DFT results

At the r²SCAN level, Ni2Te3 (R-3c) shows a DOS(EF) of 0.56 per eV per atom.
At the r²SCAN level, Hf2CTe (R3m) shows a DOS(EF) of 0.17 per eV per atom.
At the r²SCAN level, CrPd12Cu6 (R-3) shows a DOS(EF) of 1.03 per eV per atom.
At the r²SCAN level, YScPt₄In₂ (P6̄m2) shows a DOS(EF) of 0.56 per eV per atom.
At the r²SCAN level, Ba₂Pd₆InGe (C2/m) shows a DOS(EF) of 0.36 per eV per atom.
According to r2SCAN+rVV10, MgTi₄Te₈ (R3̄m) has a DOS(EF) of 0.51 per eV per atom.
At the r²SCAN level, Sc₁₃Co₂ (P1̄) shows a DOS(EF) of 0.93 per eV per atom.
At the r²SCAN level, Pd₆Pt₂Bi (C2/m) shows a DOS(EF) of 0.97 per eV per atom.
At the r²SCAN level, Hf₇N₈ (P1̄) shows a DOS(EF) of 0.20 per eV per atom.
At the r²SCAN level, Sc₂RhGa (P4/mmm) shows a DOS(EF) of 0.53 per eV per atom.
At the r²SCAN level, TaMoPt₂ (I4/mmm) shows a DOS(EF) of 0.68 per eV per atom.
At the r²SCAN level, Mg2Sn (Pnma) shows a DOS(EF) of 0.21 per eV per atom.